DFT results

formula  space group  system  method  S at carrier concentration 1e+18 cm⁻³ and T = 600 K [μV K⁻¹]  S at carrier concentration 1e+19 cm⁻³ and T = 600 K [μV K⁻¹]  S at carrier concentration 1e+20 cm⁻³ and T = 600 K [μV K⁻¹]  S at carrier concentration 1e+21 cm⁻³ and T = 600 K [μV K⁻¹]
C5H6BiCl4N  Cc  p-type conduction  r2SCAN + SOC  694  496  300  121
defect chalcopyrite zinc selenogallate  -  p-type conduction  r2SCAN + SOC  647  449  259  111
alpha-Na2S2  P-62m  holes  HSE06 + SOC  685  487  295  130
LBGO stillwellite  P3_1  conduction-band electrons  r2SCAN + SOC  -557  -361  -180  -50